Simulation summary

Crystal & Symmetry & Functional & Result \\
\hline
Nb6SnSb & Pm-3 & r²SCAN & E above hull 0.0 meV atom⁻¹; cohesive energy per atom 5.85 eV atom⁻¹; density of states at the Fermi level 1.11 per eV per atom; unrenormalized Sommerfeld coefficient γ_0 20.96 mJ/(mol K²); crystal density 8.94 g/cm^3; formation energy with SOC -0.297 eV atom⁻¹ \\
La5Si3O & I4/mcm & r²SCAN & E above hull 18 meV atom⁻¹; cohesive energy per atom 5.31 eV atom⁻¹; density of states at the Fermi level 0.68 per eV per atom; unrenormalized Sommerfeld coefficient γ_0 14.49 mJ/(mol K²); crystal density 5.61 g/cm^3 \\
SrMg6Zn4 & P-6m2 & r²SCAN & E above hull 3 meV atom⁻¹; cohesive energy per atom 1.77 eV atom⁻¹; density of states at the Fermi level 0.37 per eV per atom; unrenormalized Sommerfeld coefficient γ_0 9.6 mJ/(mol K²); crystal density 3.53 g/cm^3 \\
Mg6Sn2N & Fm-3m & r²SCAN & E above hull 53 meV atom⁻¹; cohesive energy per atom 2.77 eV atom⁻¹; density of states at the Fermi level 0.36 per eV per atom; unrenormalized Sommerfeld coefficient γ_0 7.56 mJ/(mol K²); crystal density 3.85 g/cm^3; formation energy with SOC -0.378 eV atom⁻¹ \\